Within rVV10, C12H16Cl2AgN4O2 (P-1) is found to have a unit cell volume (Z = 1) of 371.1 Å³.

Within r2SCAN+rVV10, NbIn7S2 (P-6m2) is found to have a unit cell volume (10 atoms) of 237.5 Å³.

Within SevenNet-l3i5 (machine-learned potential), TiNb₂Si₃Ge₃ (C2) is found to have a unit-cell volume of 277.4 Å³ and a number of formula units Z of 2.

Ba₂CePaO₆ (C2/m) was studied in r2SCAN, where its volume of the unit cell (20 atoms) equals 352.8 Å³.

Within r2SCAN+rVV10, CsInSb (P4/nmm) is found to have a unit cell volume of 237.5 Å³ and a number of formula units Z of 2.

ZnSe was studied in rev-vdW-DF2, where its unit-cell volume equals 188.3 Å³ and its number of atoms in the cell equals 8.

Rh₂Ni₃ (I4/mmm) was studied in SOGGA, where its cell volume equals 116.1 Å³ and its number of formula units Z equals 2.

Within PBEsol, CaNiGeSi₂ (I4mm) is found to have a unit cell volume of 163.6 Å³ and a number of atoms in the cell of 10.

Within r2SCAN, Ba₂Ni₉B₆ (R-3c) is found to have a volume of the conventional unit cell (hexagonal axes) of 1239 Å³ and a number of formula units Z of 6.

Within r2SCAN+rVV10, Cd2Pb2Sb3P (C2) is found to have a unit-cell volume of 534.2 Å³, a number of atoms in the cell of 16 and a volume per atom of 33.39 Å³.

Within PBE, TlSbPBr (R3m) is found to have a volume of the unit cell (hexagonal axes, 12 atoms) of 366.5 Å³.

HfN (P6₃/mmc) was studied in r2SCAN, where its volume of the unit cell equals 93.04 Å³ and its number of formula units Z equals 4.

Within B3LYP, HgCd₂Te₃ (Cc) is found to have a unit-cell volume of 895.9 Å³ and a number of atoms in the cell of 24.

Within SevenNet-0 (machine-learned potential), LuBiAl₂O₆ (R32) is found to have a cell volume (hexagonal axes, Z = 3) of 315.8 Å³ and a volume per atom of 10.53 Å³.

Within r2SCAN+rVV10, PbNiF₈ (R-3) is found to have a unit cell volume (hexagonal axes) of 341.1 Å³, a number of atoms in the cell of 30 and a volume per atom of 11.37 Å³.

Within r2SCAN, ZnIn₂SnP₄ (Fmm2) is found to have a volume of the unit cell of 772.2 Å³ and a number of atoms in the cell of 32.

Ir2Sn3 (C2/c) was studied in r2SCAN, where its volume of the unit cell equals 435.4 Å³ and its number of atoms in the cell equals 20.

Within MACE-MPA-0 (machine-learned potential), InBi (F-43m) is found to have a volume of the unit cell of 313.6 Å³, a number of atoms in the cell of 8 and a volume per atom of 39.20 Å³.

La₄Sb₃Bi (I4/mmm) was studied in r2SCAN, where its cell volume V (Z = 2) equals 571.0 Å³.

Within r2SCAN, Ni₄AlGe₃ (Cm) is found to have a cell volume V (16 atoms) of 210.2 Å³.

AgMg2AlS4 (I-42m) was studied in r2SCAN+D4, where its unit-cell volume equals 347.6 Å³ and its number of formula units Z equals 2.

InSbSe₃ (R3m) was studied in PBE+D3(BJ), where its conventional cell volume (hexagonal axes) equals 385.3 Å³, its number of atoms in the cell equals 15 and its volume per atom equals 25.69 Å³.

RuRhNi₂Cu₈ (I4/mmm) was studied in HSE06 (remark: doubtful), where its volume of the unit cell (24 atoms) equals 293.6 Å³.

Within HSE06, Fr₂Ag₄Cu₂TeS₃ (Cm) is found to have a unit-cell volume of 835.6 Å³ and a number of atoms in the cell of 24.